First-principles data

monoclinic Ni-Cu-Pt compound Ni3CuPt2 (C2/m, No. 12) / PBEsol+DMFT / Sommerfeld constant 70.44 mJ/(mol K²)
Ti8Sb (I4/mmm) / r2SCAN+DMFT at 600 K with a fixed double counting / magnetic-ion PDOS normalized to the total DOS at the poorer DMFT gap edge (0 when the gap is absent or determined by a wide band) 0.00 % / electronic heat capacity coefficient by DMFT 26.82 mJ/(mol K²)
Hf3ZrRu2 (P4/mmm) / r2SCAN / E_above_hull 41 meV atom⁻¹ / cohesive energy per atom 6.77 eV/atom / total DOS at the Fermi energy 0.57 per eV per atom / unrenormalized Sommerfeld coefficient γ_0 8.04 mJ/(mol K²) / theoretical density 12.27 g/cm³ / formation enthalpy with spin-orbit coupling -0.550 eV/atom
amorphous Se0.6S0.33As0.07 / r2SCAN+rVV10 (remark: a learned potential made the glass) / vibrational contribution to the entropy at 300 K 4.87 k_B per atom / ZPE 30.5 meV atom⁻¹
tetragonal silver copper bromide Ag5CuBr8 (I-4, No. 82) / r2SCAN+rVV10 / E_above_hull 38 meV atom⁻¹ / cohesive energy per atom 2.65 eV/atom / total DOS at the Fermi energy 0.67 per eV per atom / unrenormalized Sommerfeld coefficient γ_0 22.0 mJ/(mol K²) / theoretical density 5.72 g/cm³
tetragonal strontium gallium antimonide Sr4GaSb4 (P4_2/nmc, No. 137) / r2SCAN+rVV10 / E_above_hull 44 meV atom⁻¹ / cohesive energy per atom 3.49 eV/atom / total DOS at the Fermi energy 0.47 per eV per atom / unrenormalized Sommerfeld coefficient γ_0 9.99 mJ/(mol K²) / theoretical density 4.86 g/cm³ / formation enthalpy with spin-orbit coupling -1.049 eV/atom
rhombohedral Hf-Mn-Fe compound Hf3Mn2Fe7 (R-3m, No. 166) / r2SCAN / E_above_hull 91 meV atom⁻¹ / cohesive energy per atom 4.95 eV/atom / total DOS at the Fermi energy 0.68 per eV per atom / unrenormalized Sommerfeld coefficient γ_0 19.1 mJ/(mol K²) / theoretical density 10.13 g/cm³ / formation enthalpy with spin-orbit coupling -0.104 eV/atom
orthorhombic Sc4GaCBi (Cmcm, No. 63) / r2SCAN / E_above_hull 36 meV atom⁻¹ / cohesive energy per atom 4.89 eV/atom / total DOS at the Fermi energy 0.10 per eV per atom / unrenormalized Sommerfeld coefficient γ_0 1.68 mJ/(mol K²) / theoretical density 5.41 g/cm³ / formation enthalpy with spin-orbit coupling -0.757 eV/atom